{"formula": "cubic Cs₂AgCrBr₆", "sg": "Fm3̄m", "xc": "hybrid DFT (HSE06)", "calculated Eg^dir [eV]": 2.30}
{"formula": "trigonal BaMgAg₂Zn₂", "sg": "P3̄m1", "xc": "DFT (r2SCAN)", "real part of the dielectric function at 633 nm": -11, "ε″(633 nm)": 13}
{"formula": "orthorhombic VB(111)/cubic Cu(111), coincidence cell 4", "xc": "r2SCAN+rVV10", "separation work [J/m2]": 3.43, "shortest interfacial contact distance [angstrom]": 2.03, "interfacial contact potential [eV]": -0.312}
{"formula": "trigonal GaInAsN", "sg": "P3m1", "xc": "hybrid DFT (HSE06)", "remark": "doubtful: it includes the strain energy of another functional's geometry", "formation enthalpy [eV/atom]": 0.05}
{"formula": "thallium indium sulfide-III", "case": "p-type conduction", "xc": "HSE06 + spin-orbit coupling", "Seebeck coefficient at 600 K and a carrier concentration of 1e+18 cm⁻³ [μV/K]": 551, "Seebeck coefficient at 600 K and a carrier concentration of 1e+19 cm⁻³ [μV/K]": 354, "Seebeck coefficient at 600 K and a carrier concentration of 1e+20 cm⁻³ [μV/K]": 164}
{"formula": "tetragonal Mg₃Pd₁₂Bi", "sg": "P4/mmm", "xc": "DFT (r2SCAN)", "CIELAB lightness L*": 83, "CIELAB a*": 0.00, "colour coordinate b*": 0.00, "CIELAB chroma C*": 0.00}
{"formula": "orthorhombic NiPd", "sg": "Pmma", "xc": "DFT (r2SCAN)", "spin polarization of the current [%]": 25}
{"formula": "Al3GaC2O2", "sg": "Fmm2", "xc": "SCAN+rVV10", "energy of mixing ΔE_mix (reference states: Al₂CO and Ga₂CO, both in space group P4̄m2) [meV per atom]": -15.76}